Calculated properties

| compound | space group | functional | result |
|---|---|---|---|
| tetragonal PtAg | P4/nmm | r2SCAN | cell volume V (Z = 2) 64.54 Å³ |
| PtCdIn8 | C222 | SevenNet-l3i5 (machine-learned potential) | cell volume V 520.1 Å³; number of formula units Z 2 |
| Sc3Pd2Au | P4/mmm | r2SCAN | cell volume V 110.3 Å³; number of formula units Z 1 |
| La3Te2S | P-3m1 | r2SCAN | cell volume V 186.9 Å³; number of atoms in the cell 6 |
| tetragonal ZrPd6Au | P4/mmm | r2SCAN | cell volume V 126.3 Å³; number of formula units Z 1 |
| hexagonal Ta2O2N | P63/m | r2SCAN | cell volume V (Z = 12) 699.0 Å³ |
| Ru2GeSi | Fm-3m | r²SCAN+SOC | cell volume V 208.1 Å³; number of formula units Z 4 |
| LaMn7O12 | Im-3 | PBEsol | cell volume V 405.7 Å³; number of atoms in the cell 40 |
| Pb2Hf7O16 | R-3 | PET-MAD-S 1.6 (machine-learned potential) | cell volume V (hexagonal axes) 949.9 Å³; number of formula units Z 3 |
| TiTaAl2 | P2/m | r²SCAN+SOC | cell volume V (Z = 1) 67.12 Å³ |
| monoclinic FePSe | P21/c | PBEsol | cell volume V 169.7 Å³; number of formula units Z 4 |
| tetragonal Mo3NbN4 | I4/mmm | r2SCAN | cell volume V (Z = 2) 164.1 Å³ |
| tetragonal ZrRuNiSi2 | I-4m2 | r2SCAN | cell volume V 144.7 Å³; number of formula units Z 2 |
| rhombohedral CaAu2Si | R-3m | HSE06 | cell volume V (hexagonal axes, Z = 3) 255.5 Å³ |
| D022 TaAl3 | - | vdW-DF-C09 | cell volume V (8 atoms) 126.2 Å³ |
| monoclinic In3AlSb4 | Cm | r2SCAN | cell volume V 539.2 Å³; number of formula units Z 2 |